Compound & Symmetry & Case & experiment & Functional & Remark & Result \\
\hline
LiGaSSe & I2$_1$2$_1$2$_1$, no. 24 & -2% biaxial strain in the (010) plane & - & SevenNet-0 (machine-learned potential) & - & lowest zone-centre optic mode frequency (negative when imaginary) 81.75 cm⁻¹ \\
Sn2GePb5 & Pm & +3% biaxial strain in the (001) plane & - & GGA-PBEsol & - & lowest zone-centre optic mode frequency (negative when imaginary) 13.44 cm⁻¹ \\
NaInSeTe & I2$_1$2$_1$2$_1$, no. 24 & - & - & r²SCAN & - & lowest zone-centre optic mode frequency (negative when imaginary) 42.18 cm⁻¹; ⟨ε$_∞$⟩ 5.315; n$_∞$ (orientational average) 2.305 \\
calcium beryllium germanide CaBeGe & F$\bar{4}$3m, no. 216 & - & - & PET-OMat-S (machine-learned potential) & - & lowest zone-centre optic mode frequency (negative when imaginary) 256.2 cm⁻¹ \\
intermetallic CaAg$_5$ & F$\bar{4}$3m, no. 216 & - & - & PET-OMat-S (machine-learned potential) & - & lowest zone-centre optic mode frequency (negative when imaginary) 40.81 cm⁻¹ \\
intermetallic Ti$_2$RuZn & P4/mmm, no. 123 & - & - & HSE & - & lowest zone-centre optic mode frequency (negative when imaginary) 158.4 cm⁻¹ \\
intermetallic BaAuNiGa & R3m, no. 160 & - & - & HSE & - & lowest zone-centre optic mode frequency (negative when imaginary) 29.33 cm⁻¹ \\
Ba$_5$Bi$_2$OSe & P4/mmm, no. 123 & on the lattice of Ba5Bi2OTe & - & r²SCAN & - & lowest zone-centre optic mode frequency (negative when imaginary) -70.17 cm⁻¹ \\
intermetallic Ti$_2$NbAu & P4/mmm, no. 123 & on the lattice of Zr2NbAu & - & PET-MAD-S 1.6 (machine-learned potential) & - & lowest zone-centre optic mode frequency (negative when imaginary) 71.91 cm⁻¹ \\
intermetallic SrMgGa$_3$ & I$\bar{4}$m2, no. 119 & - & - & SevenNet-0 (machine-learned potential) & - & lowest zone-centre optic mode frequency (negative when imaginary) 54.99 cm⁻¹ \\
Ge$_2$BiAsTe$_5$ & Cm, no. 8 & - & - & MACE-MPA-0 (machine-learned potential) & - & lowest zone-centre optic mode frequency (negative when imaginary) -97.11 cm⁻¹ \\
intermetallic ZrNbAl$_4$ & F$\bar{4}$3m, no. 216 & - & - & PET-MAD-S 1.6 (machine-learned potential) & - & lowest zone-centre optic mode frequency (negative when imaginary) 162.6 cm⁻¹ \\
manganese silicide MnSi$_4$ & Im$\bar{3}$m, no. 229 & - & - & HSE & doubtful & lowest zone-centre optic mode frequency (negative when imaginary) 95.20 cm⁻¹ \\
yttrium copper phosphide YCu$_3$P & I4mm, no. 107 & - & - & GGA-PBEsol & - & lowest zone-centre optic mode frequency (negative when imaginary) 121.6 cm⁻¹; ab-plane electron-phonon resistivity at 300 K 16.01 micro-ohm cm; phonon-limited electrical resistivity ρ$_c$ at 300 K 11.67 micro-ohm cm; electron-phonon coupling parameter 0.286; electron mean free path (EMFP) at 300 K 9.286 nm \\
wurtzite AlAs & P6$_3$mc, no. 186 & at 4 GPa & AlAs (F-43m) at ambient pressure: thermal conductivity 84 W/(m K) (bulk, approximate value), thermal conductivity 0.8 W/(cm K) (300 K); AlAs (zincblende, F-43m) at ambient pressure: thermal conductivity 91 W/(m K) (298 K) & GGA-PBEsol & - & lowest zone-centre optic mode frequency (negative when imaginary) 59.70 cm⁻¹; average lattice thermal conductivity at 300 K 51.95 W/mK; lattice thermal conductivity perpendicular to the c axis at 300 K 50.78 W/mK; phonon thermal conductivity along the c-axis at 300 K 54.28 W/mK; Tr(κ$_L$)/3 at 300 K with zero isotopic mass variance 51.95 W/mK \\
Cd$_2$Zn$_2$Se$_3$Te & Pm, no. 6 & +2.25% shear strain between [001] and [010] & - & Stillinger-Weber (force field) & - & lowest zone-centre optic mode frequency (negative when imaginary) 70.50 cm⁻¹ \\
hafnium zinc nitride Hf$_2$ZnN & R$\bar{3}$m, no. 166 & +2.4% biaxial strain in the (0001) plane, other dimensions held & - & PET-OMat-S (machine-learned potential) & - & lowest zone-centre optic mode frequency (negative when imaginary) 100.1 cm⁻¹ \\
intermetallic Mg$_4$LaAg & P4/mmm, no. 123 & - & - & GGA-PBEsol & - & lowest zone-centre optic mode frequency (negative when imaginary) 63.82 cm⁻¹ \\
cobalt palladium boride CoPdB$_2$ & Amm2, no. 38 & - & - & r²SCAN & - & lowest zone-centre optic mode frequency (negative when imaginary) 185.5 cm⁻¹ \\
HfTiMoAu & P4mm & - & - & MACE-MPA-0 (machine-learned potential) & - & lowest zone-centre optic mode frequency (negative when imaginary) 81.77 cm⁻¹ \\
B$_4$PAsSb$_2$ & R3m, no. 160 & +1% uniaxial strain along [11-20] & - & GGA-PBEsol & - & lowest zone-centre optic mode frequency (negative when imaginary) 78.50 cm⁻¹ \\
Ca$_4$PCl$_5$ & C2/m, no. 12 & -1% uniaxial strain along [100] & - & r²SCAN & - & lowest zone-centre optic mode frequency (negative when imaginary) 59.73 cm⁻¹; ⟨ε$_∞$⟩ 3.321; n$_∞$ (orientational average) 1.822 \\
Hg3Zn4Se7 & R3 & on the lattice of Cd3Zn4Se7 & - & PET-OMat-S (machine-learned potential) & - & lowest zone-centre optic mode frequency (negative when imaginary) 29.49 cm⁻¹ \\
ordered Mg$_{0.75}$Hg$_{0.25}$S & P$\bar{4}$3m, no. 215 & - & - & PET-MAD-S 1.6 (machine-learned potential) & - & lowest zone-centre optic mode frequency (negative when imaginary) 58.64 cm⁻¹; average lattice thermal conductivity at 300 K 6.031 W/mK; Tr(κ$_L$)/3 at 300 K with zero isotopic mass variance 6.175 W/mK \\